formula; symmetry; system; method; remark; result
NaO₂Ru; C2/m; -; DFT (r2SCAN); -; "quadrupole coupling size (Ru) 97.1 MHz; highest NQR line (Ru) 27.6 MHz; field gradient Vzz (O) -2.87 ×10²¹ V/m²; field gradient's asymmetry (O) 0.46; quadrupole coupling size (O) 1.78 MHz; highest NQR line (O) 0.513 MHz"
AuBa₂Pt; Fm3̄m; -; DFT (r2SCAN); -; computed band gap 0.00 eV
IOPaTe; R3m; -; r2SCAN+rVV10; -; formation energy -2.06 eV/atom
Ba₂O₁₀P₂Pu; C2/m; -; DFT (r2SCAN); -; "electron density of states mass 10 m_e; effective density of conduction states at 300 K 8.4e+20 per cm³; distance to the next conduction band of its spin 0.06 eV; distance to the conduction bottom of the other spin 0.32 eV; hole mass 8.1 m_e; hole density of states mass 6.4 m_e"
CON₆ (carbonyl diazide); Pnma; -; r2SCAN+rVV10; -; "nearest neighbours (N–N) 1.12 Å; nearest neighbours (C–O) 1.21 Å"
ZrNF; P21/c; at 600 K; DFT (r2SCAN); -; "lattice thermal conductivity (a) 2.4 W/(m K); lattice thermal conductivity (b) 4.3 W/(m K); lattice thermal conductivity (c) 5.3 W/(m K)"
Al₄Cu₄Sr; I4/m; -; DFT (r2SCAN); -; "mean Bader charge (Sr) 1.44 e; mean Bader charge (Cu) -1.69 e; mean Bader charge (Al) 1.33 e"
La₂MgO₆Pt; R3̄; -; DFT (r2SCAN); -; "energy above hull 8 meV/atom; cohesive energy 5.97 eV/atom; density 7.95 g/cm³; formation energy with spin-orbit coupling -2.754 eV/atom"
Mg₂₃SY₆; Fm3̄m; -; DFT (r2SCAN); metallic, and in good metals electrons carry most of the heat; "bulk over shear modulus 1.80; longitudinal sound speed 5.53 km/s; transverse sound speed 3.12 km/s; mean sound speed 3.47 km/s; Debye temperature 358 K; minimum lattice thermal conductivity 0.79 W/(m K)"
C2H8Cl3CuN; C2/c; -; r2SCAN+rVV10; -; "field gradient Vzz (N) 1.97 ×10²¹ V/m²; field gradient's asymmetry (N) 0.89; quadrupole coupling size (N) 0.973 MHz; highest NQR line (N) 0.946 MHz; field gradient Vzz (Cu) -13.3 ×10²¹ V/m²; field gradient's asymmetry (Cu) 0.53"
AsCa₈P₅; I4̄; -; DFT (r2SCAN); metallic, and in good metals electrons carry most of the heat; "bulk over shear modulus 1.90; longitudinal sound speed 5.70 km/s; transverse sound speed 3.17 km/s; mean sound speed 3.53 km/s; Debye temperature 365 K; minimum lattice thermal conductivity 0.81 W/(m K)"
Cu₂RhSn₄; R3̄m; -; DFT (r2SCAN); -; "absorption of a small sphere in water (400 to 700 nm) 11 μm²/μm³; absorption of a small sphere in water (700 to 1350 nm) 4.4 μm²/μm³"
AgGa(SO4)2; C2/m; holes; r2SCAN + SOC; The holes are so heavy that they may hop rather than move in bands, which the calculation assumes; "highest power factor over relaxation time (300 K) 12 ×10¹⁰ W/(m K² s); highest power factor over relaxation time (600 K) 10 ×10¹⁰ W/(m K² s); highest power factor over relaxation time (900 K) 9.1 ×10¹⁰ W/(m K² s)"
AuBiW₅; P4̄m2; -; DFT (r2SCAN); -; formation energy 0.07 eV/atom
AuNb₂Rh; P4/mmm; -; DFT (r2SCAN); -; "reflectance (450 nm) 54 %; reflectance (550 nm) 64 %; reflectance (633 nm) 64 %; reflectance (650 nm) 64 %"
Ru2Al3; I4/mmm; (101) surface, ending in Ru over Al; DFT (r2SCAN); -; tensile surface stress averaged over directions 1.9 N/m